TiPt2CuO7 (space group P-1) by r2SCAN+U => cell volume (22 atoms) 234.5 Å³
Zr2Ru3Si (space group P-3m1) by r²SCAN => cell volume (Z = 1) 94.05 Å³, volume per atom 15.67 Å³